AMSET without the carriers' screening of phonons (r2SCAN's bands fitted to HSE06's, with spin-orbit coupling) gives Cd<sub>2</sub>AuGaTe<sub>4</sub> (No. 121) (temperature: 300, bands: hse06, carriers: electrons, doping: 19) an AMSET-calculated electron mobility μ<sub>e</sub> at 300 K of 1440 cm²/Vs, an electron drift mobility along the second-best axis at T = 300 K from AMSET of 1374 cm²/Vs, a Fröhlich scattering fraction for electrons in the impurity-free crystal at 300 K of 97 %, an intrinsic electron–polar-phonon scattering rate at 300 K of 16.0 per ps, an AMSET-calculated mobility at 300 K for an electron concentration of 10¹⁹ cm⁻³ of 615 cm²/Vs and an AMSET n-type conductivity at 300 K for n = 10¹⁹ cm⁻³ of 985 S/cm.

AMSET without the carriers' screening of phonons (r2SCAN's bands fitted to HSE06's, with spin-orbit coupling) predicts that K<sub>2</sub>SnSbCl (No. 156) (temperature: 300, bands: hse06, carriers: electrons, doping: 19) has an AMSET-calculated electron mobility μ<sub>e</sub> at 300 K of 394 cm²/Vs, an electron drift mobility along the second-best axis at T = 300 K from AMSET of 560 cm²/Vs, a Fröhlich scattering fraction for electrons in the impurity-free crystal at 300 K of 91 %, an intrinsic electron–polar-phonon scattering rate at 300 K of 29.4 per ps, an AMSET-calculated mobility at 300 K for an electron concentration of 10¹⁹ cm⁻³ of 151 cm²/Vs and an AMSET n-type conductivity at 300 K for n = 10¹⁹ cm⁻³ of 242 S/cm.

AMSET without the carriers' screening of phonons (r2SCAN's bands fitted to HSE06's, with spin-orbit coupling) predicts that Sr2CuBi (Fm-3m) (temperature: 300, bands: hse06, carriers: electrons, doping: 19) has an AMSET-calculated electron mobility μ<sub>e</sub> at 300 K of 915 cm²/Vs, an electron drift mobility along the second-best axis at T = 300 K from AMSET of 915 cm²/Vs, a Fröhlich scattering fraction for electrons in the impurity-free crystal at 300 K of 86 %, an intrinsic electron–polar-phonon scattering rate at 300 K of 10.2 per ps, an AMSET-calculated mobility at 300 K for an electron concentration of 10¹⁹ cm⁻³ of 666 cm²/Vs and an AMSET n-type conductivity at 300 K for n = 10¹⁹ cm⁻³ of 1068 S/cm.